Calculated properties

PBEsol predicts that orthorhombic Ti4C3O in Cmmm, #65 has a cell volume V of 156.9 Å³ and a number of atoms in the cell of 16. BEEF-vdW predicts that hexagonal HfSeTe in P63mc, #186 has a cell volume V of 185.1 Å³ and a number of atoms in the cell of 6. HSE06 predicts that pyrochlore Y2Mn2O7 has a cell volume V (88 atoms) of 961.0 Å³. r²SCAN predicts that triclinic Be2Zn3CdS4Te2 in P1, #1 has a cell volume V (12 atoms) of 255.1 Å³. r²SCAN gives orthorhombic BaMn3Se4 in Cmc21, #36 a cell volume V of 4461 Å³ and a number of formula units Z of 20. SCAN predicts that CsNaS in P-6m2 has a cell volume V of 96.64 Å³ and a number of formula units Z of 1. r²SCAN predicts that monoclinic Cu4MgO3 in P2, #3 has a cell volume V (32 atoms) of 407.4 Å³. PET-MAD-S 1.6 (machine-learned potential) predicts that MoPt in P-6m2 has a cell volume V (Z = 1) of 30.56 Å³. r²SCAN predicts that hexagonal TaBeGa in P63/mmc, #194 has a cell volume V (Z = 2) of 80.46 Å³. r2SCAN+rVV10 predicts that CuIn2AsTe2 in I-4m2 has a cell volume V of 351.1 Å³ and a number of formula units Z of 2. r2SCANh predicts that trigonal AsP in P3m1, #156 has a cell volume V of 50.52 Å³ and a number of formula units Z of 1. r2SCAN+U gives monoclinic KCu2Mg2V3O12 in C2/c, #15 a cell volume V (80 atoms) of 982.4 Å³. EAM (force field) predicts that triclinic Ag7Al3 in P-1, #2 has a cell volume V of 168.1 Å³, a number of atoms in the cell of 10 and a volume per atom of 16.81 Å³. r²SCAN gives orthorhombic NaAgMoO4 in Imma, #74 a cell volume V of 387.8 Å³, a number of formula units Z of 4 and a volume per atom of 13.85 Å³. PBEsol predicts that orthorhombic V6Mo3TiCr2 in Immm, #71 has a cell volume V of 321.6 Å³, a number of atoms in the cell of 24 and a volume per atom of 13.40 Å³. r²SCAN predicts that tetragonal Ba2NiZn4 in I4/mmm, #139 has a cell volume V (14 atoms) of 378.0 Å³. PBEsol predicts that Mg4Au3As in R-3m has a cell volume V (hexagonal axes, Z = 3) of 426.2 Å³ and a volume per atom of 17.76 Å³. r²SCAN gives monoclinic Al6P3SbAs2 in Pm, #6 a cell volume V of 271.3 Å³ and a number of formula units Z of 1. PBE gives trigonal Li2HfN2 in P-3m1, #164 a cell volume V of 50.30 Å³ and a number of formula units Z of 1. r²SCAN predicts that triclinic potassium tetrasilicate in P-1, #2 has a cell volume V of 1046 Å³, a number of atoms in the cell of 60 and a volume per atom of 17.44 Å³. r2SCAN+U gives rhombohedral Mg2CoWO6 in R3, #146 a cell volume V (hexagonal axes, 60 atoms) of 634.2 Å³. rigid-ion Morse (force field) gives orthorhombic ordered Mg0.5Zn0.5O in Pmn21, #31 a cell volume V of 94.75 Å³ and a number of atoms in the cell of 8. r²SCAN predicts that cubic VReRuGe in F-43m, #216 has a cell volume V of 217.9 Å³, a number of formula units Z of 4 and a volume per atom of 13.62 Å³. LDA predicts that tetragonal Fe5Co4Mn in P4/mmm, #123 has a cell volume V of 104.8 Å³, a number of atoms in the cell of 10 and a volume per atom of 10.48 Å³.